Computed values

When MnRuPtZn (space group F-43m) is calculated with r2SCAN, the E_above_hull is 81 meV per atom, the cohesive energy is 4.53 eV/atom, the Fermi-level density of states is 0.59 per eV per atom, the unenhanced Sommerfeld coefficient γ is 5.52 mJ/(mol K²), the density ρ is 12.54 g/cm^3 and the SOC-corrected formation energy is -0.348 eV/atom.
When Rh₉La₂Ca (space group R3̄m) is calculated with r2SCAN, the E_above_hull is 28 meV per atom, the cohesive energy is 5.36 eV/atom, the Fermi-level density of states is 1.01 per eV per atom, the unenhanced Sommerfeld coefficient γ is 28.6 mJ/(mol K²) and the density ρ is 9.64 g/cm^3.
When BaRhGe3 (space group I4mm) is calculated with r2SCAN, the E_above_hull is 11 meV per atom, the cohesive energy is 4.41 eV/atom, the Fermi-level density of states is 0.35 per eV per atom, the unenhanced Sommerfeld coefficient γ is 4.15 mJ/(mol K²) and the density ρ is 7.17 g/cm^3.
When Cu₂Ca₆Si₇ (space group C2/m) is calculated with r2SCAN, the E_above_hull is 99 meV per atom, the cohesive energy is 4.00 eV/atom, the Fermi-level density of states is 0.29 per eV per atom, the unenhanced Sommerfeld coefficient γ is 10.3 mJ/(mol K²) and the density ρ is 2.98 g/cm^3.
We ran r2SCAN on PtBaGe₃ (space group I4mm) and found that its E_above_hull is 0.0 meV per atom, its cohesive energy is 4.55 eV/atom, its Fermi-level density of states is 0.31 per eV per atom, its unenhanced Sommerfeld coefficient γ is 3.60 mJ/(mol K²), its density ρ is 8.44 g/cm^3 and its SOC-corrected formation energy is -0.669 eV/atom.
When AgCuPtO4 (space group C2/m) is calculated with r2SCAN, the E_above_hull is 12 meV per atom, the cohesive energy is 3.95 eV/atom, the Fermi-level density of states is 0.17 per eV per atom, the unenhanced Sommerfeld coefficient γ is 2.87 mJ/(mol K²), the density ρ is 8.50 g/cm^3 and the SOC-corrected formation energy is -0.560 eV/atom.
We ran r2SCAN on SnTi₄N₂Se (space group P6̄m2) and found that its E_above_hull is 43 meV per atom, its cohesive energy is 5.62 eV/atom, its Fermi-level density of states is 0.52 per eV per atom, its unenhanced Sommerfeld coefficient γ is 9.92 mJ/(mol K²), its density ρ is 6.26 g/cm^3 and its SOC-corrected formation energy is -1.354 eV/atom.
We ran r2SCAN on Sn₄Fe₂Y₃ (space group P1̄) and found that its E_above_hull is 85 meV per atom, its cohesive energy is 4.37 eV/atom, its Fermi-level density of states is 0.38 per eV per atom, its unenhanced Sommerfeld coefficient γ is 8.10 mJ/(mol K²), its density ρ is 6.67 g/cm^3 and its SOC-corrected formation energy is -0.509 eV/atom.